MnO₈PbSb₂ (Cmmm, #65); optB88-vdW; N(E) within ~0.4 eV of E_F 0.175 states/eV per atom; DOS spin polarization near E_F 15.52 %; highest spin moment of any atom 3.399 Bohr magnetons
NiAs-type BiRh (P6₃/mmc, #194); DFT (PBEsol); lowest q = 0 optical phonon frequency ν_opt (minus sign if imaginary) 101.4 cm^-1